DFT results

DFT-r2SCAN run on AlZn2CuO4 (I-42m) finished: net moment = 0.00 μB/atom
DFT-PBEsol run on Co3Ti2Sc (P4/mmm) finished: net moment = 0.22 μB/atom
DFT-r2SCAN run on InIr5Sc2B2 (P4/mbm) finished: net moment = 0.00 μB/atom
DFT-r2SCAN run on Ir4NiFe5 (P4/mmm) finished: net moment = 0.00 μB/atom
DFT-r2SCAN run on CuRh6Ni5 (Immm) finished: net moment = 0.84 μB/atom
vdW-DF3-opt2 run on MoPt2-type VPt2 (Immm) finished: net moment = 0.00 μB/atom
r²SCAN+rVV10 run on CrBeKTe3 (Cmcm) finished: net moment = 0.50 μB/atom
GAM run on ZrNiO3 (R-3) finished: net moment = 0.40 μB/atom
DFT-r2SCAN run on Ta3LuO9 (P21/m) finished: net moment = 0.00 μB/atom
DFT-PBEsol run on PrAu3Tl2 (P63/mmc) (remark: 4f moments left out) finished: net moment = 0.00 μB/atom
r²SCAN+rVV10 run on HfScSb (I4/mmm) finished: net moment = 0.00 μB/atom
HSEsol run on Zr2Mn2CSi2 (I4/mmm) finished: net moment = 1.04 μB/atom